First-principles data

Task: estimate the PET-OMat-S (machine-learned potential) result for YNiSi [P4/nmm].
Answer: conventional cell volume (Z = 2) 106.2 Å³

Task: estimate the r2SCAN+rVV10 result for bismuth fluoride [P3̄m1].
Answer: unit cell volume 65.08 Å³ and number of formula units Z 1

Q: What does r²SCAN give for WCo₃Al₂ [P4/mmm]?
A: The volume of the conventional unit cell is 70.37 Å³ and the number of formula units Z is 1.

Q: What does r²SCAN give for Sc₃Sb₂Te [P3̄m1]?
A: The volume of the unit cell (6 atoms) is 153.1 Å³ and the volume per atom is 25.52 Å³.

Q: What does PET-OMat-S (machine-learned potential) give for Cr₂NiSn₃ [Cmmm]?
A: The unit-cell volume (12 atoms) is 227.9 Å³.

Q: What does HSE give for Mg₁₅Rh₃CuHg₂ [C2/m]?
A: The unit cell volume (Z = 2) is 836.5 Å³.

Task: estimate the r²SCAN result for Sr₂PdTl₃ [Cm].
Answer: unit-cell volume (12 atoms) 343.1 Å³ and volume per atom 28.59 Å³

Q: What does r²SCAN give for Ca₂SF₂ [P3̄m1]?
A: The unit cell volume (Z = 1) is 86.31 Å³.

Q: What does r²SCAN give for beta-dichromium nitride [P3̄1m]?
A: The unit cell volume is 85.21 Å³, the number of formula units Z is 3 and the volume per atom is 9.468 Å³.

Q: What does SevenNet-l3i5 (machine-learned potential) give for Pb₂SSe [P3̄m1]?
A: The unit cell volume is 281.8 Å³ and the number of formula units Z is 2.

Q: What does HSEsol give for AgCuFe2Se4 [I-4]?
A: The unit cell volume (16 atoms) is 355.5 Å³ and the volume per atom is 22.22 Å³.

Q: What does TM give for YCoIn₅ [P4/mmm]?
A: The cell volume is 150.0 Å³, the number of formula units Z is 1 and the volume per atom is 21.43 Å³.

Task: estimate the SevenNet-l3i5 (machine-learned potential) result for Pd₈AuZn₂ [C2/m].
Answer: unit cell volume 339.3 Å³, number of formula units Z 2 and volume per atom 15.42 Å³

Task: estimate the r2SCAN+rVV10 result for ordered Na₀.₅Li₀.₅GaTe₂ [C2].
Answer: unit-cell volume 1012 Å³, number of atoms in the cell 32 and volume per atom 31.61 Å³

Q: What does HSE give for SrSnCl₆ [Fm3̄m]?
A: The unit cell volume is 1210 Å³ and the number of formula units Z is 4.

Q: What does r²SCAN give for Sr4Ag3Ga [Pmm2]?
A: The cell volume V is 251.8 Å³ and the number of formula units Z is 1.

Task: estimate the r²SCAN result for ordered Cd₀.₂Hg₀.₂Zn₀.₆Te [R3m].
Answer: volume of the unit cell (hexagonal axes) 936.0 Å³ and number of atoms in the cell 30

Q: What does r2SCAN+U give for ZnMnF4 [I41md]?
A: The cell volume (24 atoms) is 296.4 Å³ and the volume per atom is 12.35 Å³.

Task: estimate the r2SCAN+rVV10 result for ZrSnTe₄ [Cmc2₁].
Answer: unit cell volume (Z = 4) 771.6 Å³

Q: What does r2SCAN+rVV10 give for Hf7O8N4 [P-1]?
A: The unit cell volume is 225.9 Å³ and the number of atoms in the cell is 19.

Q: What does r2SCAN+rVV10 give for TiSn₃O₅ [P1̄]?
A: The volume of the unit cell is 591.8 Å³, the number of atoms in the cell is 36 and the volume per atom is 16.44 Å³.

Task: estimate the SevenNet-0 (machine-learned potential) result for La₂AlRuO₆ [R3̄].
Answer: volume of the unit cell (hexagonal axes) 360.7 Å³ and number of atoms in the cell 30

Q: What does GGA-PBE give for Ge₅Sn [I4̄m2]?
A: The cell volume V (12 atoms) is 310.9 Å³.

Task: estimate the r2SCAN+rVV10 result for RbGaTe [Cmcm].
Answer: unit cell volume 409.7 Å³, number of formula units Z 4 and volume per atom 34.14 Å³

Q: What does vdW-DF-cx give for InGaSb₂ [P3m1]?
A: The cell volume is 260.7 Å³ and the number of formula units Z is 2.

Q: What does DFT-LDA give for In₂GaAsBi₂ [I4̄m2]?
A: The unit cell volume is 377.7 Å³ and the number of formula units Z is 2.

Task: estimate the SevenNet-l3i5 (machine-learned potential) result for ordered Sn₀.₄Ge₀.₆Se₀.₄Te₀.₂S₀.₄ [Cm].
Answer: conventional cell volume (20 atoms) 530.7 Å³

Task: estimate the r2SCAN+D3(BJ) result for silicon phosphide [R3m].
Answer: unit cell volume (hexagonal axes, 12 atoms) 243.8 Å³

Task: estimate the GFN1-xTB (tight binding) result for ordered Sn₀.₃Ge₀.₁Si₀.₆ [R3m].
Answer: unit cell volume (hexagonal axes) 744.8 Å³ and number of atoms in the cell 30

Task: estimate the vdW-DF2 result for VAu₂ [Cmcm].
Answer: unit cell volume (Z = 4) 227.0 Å³

Task: estimate the r²SCAN result for Li₂MgI₄ [P1̄].
Answer: unit-cell volume (Z = 2) 428.5 Å³ and volume per atom 30.61 Å³

Task: estimate the MACE-MPA-0 (machine-learned potential) result for Cu3AgO2 [R-3m].
Answer: unit cell volume (hexagonal axes, 18 atoms) 261.7 Å³